Calculated properties

r2SCAN+rVV10 gives C8H9N3O2 (P-1) an elastic modulus c24 of -0.8 GPa, an elastic modulus c25 of -0.3 GPa, an elastic modulus c26 of 1.4 GPa, an elastic modulus c34 of -0.6 GPa, an elastic modulus c35 of 1.1 GPa and an elastic modulus c36 of 5.9 GPa.
r²SCAN predicts that Mg4Y (I4/m) has an elastic modulus c16 of -20.0 GPa.